Sc2Zr2Co3 (space group I213); r2SCAN meta-GGA; magnetic moment: 0.0 μ_B/atom
TaMo2S6 (space group P63/mcm); r2SCAN meta-GGA; Allen–Dynes logarithmic average frequency: 21.9 meV; intrinsic London penetration depth calculated with r²SCAN: 105 nm; clean-limit coherence length (r2SCAN): 326 nm; superconducting gap variation over the Fermi surface (r2SCAN): 45 %; electron–phonon coupling constant times mean square phonon energy in r2SCAN: 312 meV²